Simulation summary

| Crystal | Space group | Functional | Remark | Wavenumber of the most imaginary phonon mode [cm⁻¹] | ω$_{max}$ [cm⁻¹] | Frequency of the highest longitudinal optical (LO) mode at the Γ point [cm⁻¹] |
|---|---|---|---|---|---|---|
| Ba$_2$HfSe$_3$S | No. 71 | r²SCAN+rVV10 | has imaginary modes | -11 | 435 | 412 |
| BiAlO$_3$ | No. 99 | r²SCAN | has imaginary modes | -41 | 804 | 781 |